Calculated properties

CrNi15Sb4 (No. 123) by r2SCAN → hull distance 38 meV per atom, energy of cohesion 4.24 eV/atom, density of states at the Fermi energy 0.75 per eV per atom, bare Sommerfeld coefficient 35.2 mJ/(mol K²), D_calc 9.61 g/cm3, formation energy with SOC -0.062 eV/atom
ZrFe4Zn (No. 216) by r2SCAN → hull distance 93 meV per atom, energy of cohesion 4.36 eV/atom, density of states at the Fermi energy 1.25 per eV per atom, bare Sommerfeld coefficient 17.76 mJ/(mol K²), D_calc 7.64 g/cm3
Sr7EuIr2O12 (No. 155) by r2SCAN → hull distance 3 meV per atom, energy of cohesion 5.42 eV/atom, density of states at the Fermi energy 0.37 per eV per atom, bare Sommerfeld coefficient 19.1 mJ/(mol K²), D_calc 6.91 g/cm3, formation energy with SOC -2.561 eV/atom
Ni8Ge2Si (C2/m) by r2SCAN → hull distance 76 meV per atom, energy of cohesion 4.76 eV/atom, density of states at the Fermi energy 0.66 per eV per atom, bare Sommerfeld coefficient 17.1 mJ/(mol K²), D_calc 8.69 g/cm3